Calculated properties

the bands' velocities (r²SCAN, with PBEsol's spin-orbit correction) run on ordered Hf0.75Zr0.25C [No. 166] finished: ħω_p (r2SCAN, incl. any SOC correction) = 3.35 eV
r²SCAN+rVV10 run on C14H19NO [C2] finished: dNN(H–N) = 1.01 angstrom, dNN(C–H) = 1.08 angstrom, dNN(C–O) = 1.24 angstrom, dNN(C–C) = 1.39 angstrom
r²SCAN run on scandium titanium indium carbide (Sc2Ti4In3C3) [No. 15] finished: partial DOS of Sc 3d states at EF per eV and Sc atom = 0.58, partial DOS of Ti 3d states at EF per eV and Ti atom = 0.78, partial DOS of In 5s states at EF per eV and In atom = 0.043, partial DOS of In 5p states at EF per eV and In atom = 0.19, partial DOS of C 2p states at EF per eV and C atom = 0.057
r²SCAN+rVV10 run on P63/mmc Hf(10-10) on Pbca HfO2(001) finished: shortest film–substrate distance = 2.05 angstrom, interface dipole potential = -0.507 eV
r²SCAN+rVV10 run on barium silver gold iodide (Ba6Ag2AuI3) [No. 12] finished: hull distance = 12 meV per atom, cohesive energy of the solid = 3.32 eV per atom, calculated density = 5.37 g/cm^3, E_form (SOC) = -0.995 eV per atom
r²SCAN run on Pd2CuIn intermetallic [No. 59] finished: mean Pd Bader volume = 17.0 Å^3, mean Cu Bader volume = 12.2 Å^3, mean In Bader volume = 14.8 Å^3
r²SCAN run on kagome Fe3Sn2 [No. 166] finished: calculated density = 8.19 g/cm^3, energy above the convex hull of competing phases = 70 meV per atom, cohesive energy of the solid = 4.03 eV per atom, DOS at EF = 0.53 per eV per atom
r²SCAN+U run on nickel vanadium oxide (NiVO4) [No. 8] finished: mean Ni Bader volume = 7.5 Å^3, mean V Bader volume = 6.3 Å^3, mean O Bader volume = 11.4 Å^3
r²SCAN run on Hf3Ni2IrGa3 intermetallic [No. 189] finished: (Vxx − Vyy)/Vzz at the Hf site = 0.83, Hf quadrupolar coupling magnitude = 295 MHz, highest ν_NQR(Hf) = 58.5 MHz, Ni-site Vzz = 5.89 ×10²¹ V/m², (Vxx − Vyy)/Vzz at the Ni site = 0.00
r²SCAN+rVV10 run on orthorhombic BaTiO3 (100) covered by CrB-type NiB (010) (remark: this method failed a lab check: work of separation) finished: work of separation = 2.01 J/m^2
r²SCAN run on Cu3STe3V(10-11) slab [No. 160], top layer half a layer of Cu, then 2 Te, from the bulk band edges finished: E_vac − E_VBM = 4.2 eV
r²SCAN run on cesium tin chloride [No. 140] finished: directionally averaged hole effective mass (harmonic mean) = 0.127 m₀
r²SCAN+rVV10 run on copper gallium chromium telluride (CuGaCr4Te8) [No. 216] finished: ΔEf = -0.4 eV per atom
r²SCAN run on titanium tantalum boride (Ti2TaB) [No. 63] finished: plasma frequency = 3.16 eV, rms electron group velocity at EF = 2.55 ×10⁵ m/s, ρ0λ product = 13.4 ×10⁻¹⁶ Ω m², smallest intraband plasma frequency = 2.16 eV, maximum plasma frequency = 4.15 eV, ρλ along the most favorable axis = 8.34 ×10⁻¹⁶ Ω m²
r²SCAN run on BaCuIn4 intermetallic [No. 51] finished: partial DOS of Ba 5d states at EF per eV and Ba atom = 0.38, partial DOS of Cu 3d states at EF per eV and Cu atom = 0.079, partial DOS of In 5s states at EF per eV and In atom = 0.086, partial DOS of In 5p states at EF per eV and In atom = 0.26
r²SCAN+rVV10 run on C15H12N2O2 [No. 4] finished: ΔEf = -0.1 eV per atom